Simulation summary

formula & space group & case & method & result \\
\hline
Na2PaMoO6 & C2/m, #12 & - & HSE06 & computed energy gap 1.7 eV \\
Ru(0001) on a Ta-terminated TaN(10−12) (tungsten carbide structure) substrate & - & - & r2SCAN+rVV10 & interface separation energy 4.89 J m⁻²; interfacial work of adhesion (bounded above by 2γ of the metal) 4.89 J m⁻²; Young's contact angle 59.4 deg; equilibrium interface separation deq 1.76 angstrom \\
Ti2FePtSb2 & I-42d, #122 & 600 K & r2SCAN & frequency at 50% cumulative lattice thermal conductivity 57 1/cm; frequency at 90% cumulative lattice thermal conductivity 144 1/cm \\
La3CuGeSe7 & P6_3, #173 & N-for-Se substitution (NSe), Wyckoff position 6c at (0.1, 0.58, 0.26) & HSE06 & E(+1/-1) - E_VBM 0.47 eV; E_CBM - E(+1/-1) 1.68 eV \\
Zn3(AsO4)2 & P2_1/c, #14 & N-for-O substitution (NO), 4e site (0.18, 0.63, 0.75) & r2SCAN with HSE06 band edges & acceptor ionization energy (0/-1) 2.50 eV; E_CBM - E(0/-1) 1.88 eV \\
Li3SbO4 & P2/c, #13 & H interstitial (H_{i}), defect formation energy minimized over growth conditions & r2SCAN with HSE06 band edges & defect formation enthalpy with the Fermi energy at midgap 0.45 eV \\
Ti6BiN & R-3m & - & r2SCAN & second-order elastic constant C11 243 GPa; second-order elastic constant C12 89.9 GPa; second-order elastic constant C13 88.3 GPa; second-order elastic constant C33 202 GPa; second-order elastic constant C44 71.7 GPa; second-order elastic constant C14 1.0 GPa \\
Rb2Ag4S3 & C2/m, #12 & Ag vacancy defect (VAg), lattice site 4i, frac. coords [0.49, 0, 0.63] & r2SCAN with HSE06 band edges & acceptor ionization energy (0/-1) 0.03 eV; E_CBM - E(0/-1) 0.91 eV \\